r²SCAN predicts that Mn2VSi in Fm-3m has an E_hull of 0.0 meV/atom, an atomisation energy per atom of 4.35 eV per atom, a N(EF) of 0.44 per eV per atom, a Sommerfeld parameter γ from the bare DOS at EF of 4.16 mJ/(mol K²) and a volumetric mass density of 7.03 g/cm^3. r²SCAN+rVV10 predicts that Sr2AgAu4Sb3 in P-4m2 has an E_hull of 74 meV/atom, an atomisation energy per atom of 3.62 eV per atom, a N(EF) of 0.32 per eV per atom, a Sommerfeld parameter γ from the bare DOS at EF of 7.6 mJ/(mol K²), a volumetric mass density of 9.79 g/cm^3 and a ΔHf (incl. SOC) of -0.554 eV per atom. r²SCAN predicts that Hf6FeCo5 in Immm has an E_hull of 3 meV/atom, an atomisation energy per atom of 5.91 eV per atom, a N(EF) of 0.39 per eV per atom, a Sommerfeld parameter γ from the bare DOS at EF of 11.0 mJ/(mol K²), a volumetric mass density of 12.4 g/cm^3 and a ΔHf (incl. SOC) of -0.382 eV per atom. r²SCAN gives La2NiIr4As3 in P-4m2 an E_hull of 26 meV/atom, an atomisation energy per atom of 5.76 eV per atom, a N(EF) of 0.37 per eV per atom, a Sommerfeld parameter γ from the bare DOS at EF of 8.7 mJ/(mol K²), a volumetric mass density of 12.16 g/cm^3 and a ΔHf (incl. SOC) of -0.786 eV per atom. r²SCAN gives Ti4FeNi in F-43m an E_hull of 8 meV/atom, an atomisation energy per atom of 4.88 eV per atom, a N(EF) of 0.55 per eV per atom, a Sommerfeld parameter γ from the bare DOS at EF of 7.74 mJ/(mol K²) and a volumetric mass density of 5.63 g/cm^3. r²SCAN gives CaBi3O6 in R-3 an E_hull of 93 meV/atom, an atomisation energy per atom of 4.15 eV per atom, a N(EF) of 0.25 per eV per atom, a Sommerfeld parameter γ from the bare DOS at EF of 5.9 mJ/(mol K²), a volumetric mass density of 7.90 g/cm^3 and a ΔHf (incl. SOC) of -1.419 eV per atom. r²SCAN gives ScZr3Nb in P-1 an E_hull of 89 meV/atom, an atomisation energy per atom of 5.43 eV per atom, a N(EF) of 0.93 per eV per atom, a Sommerfeld parameter γ from the bare DOS at EF of 10.95 mJ/(mol K²) and a volumetric mass density of 6.11 g/cm^3. r²SCAN gives La5Ni2In4 in Pbam an E_hull of 2 meV/atom, an atomisation energy per atom of 4.08 eV per atom, a N(EF) of 0.70 per eV per atom, a Sommerfeld parameter γ from the bare DOS at EF of 18.1 mJ/(mol K²) and a volumetric mass density of 7.17 g/cm^3. r²SCAN gives Sc3Pd in Immm an E_hull of 57 meV/atom, an atomisation energy per atom of 4.49 eV per atom, a N(EF) of 1.09 per eV per atom, a Sommerfeld parameter γ from the bare DOS at EF of 10.28 mJ/(mol K²) and a volumetric mass density of 4.75 g/cm^3. r²SCAN gives NiCu3 in Pmmn an E_hull of 40 meV/atom, an atomisation energy per atom of 4.04 eV per atom, a N(EF) of 0.40 per eV per atom, a Sommerfeld parameter γ from the bare DOS at EF of 3.80 mJ/(mol K²) and a volumetric mass density of 9.28 g/cm^3. r²SCAN predicts that Y6SiP2S3 in C2/m has an E_hull of 12 meV/atom, an atomisation energy per atom of 5.72 eV per atom, a N(EF) of 0.25 per eV per atom, a Sommerfeld parameter γ from the bare DOS at EF of 7.1 mJ/(mol K²) and a volumetric mass density of 4.42 g/cm^3. r²SCAN gives Sr2Rh3AuSn4 in P-4m2 an E_hull of 61 meV/atom, an atomisation energy per atom of 4.26 eV per atom, a N(EF) of 0.57 per eV per atom, a Sommerfeld parameter γ from the bare DOS at EF of 13.3 mJ/(mol K²), a volumetric mass density of 8.37 g/cm^3 and a ΔHf (incl. SOC) of -0.623 eV per atom. r²SCAN predicts that AuZn8Ga2 in C2/m has an E_hull of 58 meV/atom, an atomisation energy per atom of 1.90 eV per atom, a N(EF) of 0.25 per eV per atom, a Sommerfeld parameter γ from the bare DOS at EF of 6.6 mJ/(mol K²), a volumetric mass density of 8.06 g/cm^3 and a ΔHf (incl. SOC) of -0.014 eV per atom. r²SCAN predicts that Cu3Ti4O12 in Im-3 has an E_hull of 62 meV/atom, an atomisation energy per atom of 5.68 eV per atom, a N(EF) of 0.24 per eV per atom, a Sommerfeld parameter γ from the bare DOS at EF of 11.0 mJ/(mol K²) and a volumetric mass density of 4.88 g/cm^3. r²SCAN gives La3Mg11 in Immm an E_hull of 71 meV/atom, an atomisation energy per atom of 2.25 eV per atom, a N(EF) of 0.62 per eV per atom, a Sommerfeld parameter γ from the bare DOS at EF of 20.6 mJ/(mol K²) and a volumetric mass density of 2.97 g/cm^3. r²SCAN gives Ce2Ni3BeSi4 in P-4m2 an E_hull of 11 meV/atom, an atomisation energy per atom of 5.19 eV per atom, a N(EF) of 0.51 per eV per atom, a Sommerfeld parameter γ from the bare DOS at EF of 12.1 mJ/(mol K²) and a volumetric mass density of 6.37 g/cm^3.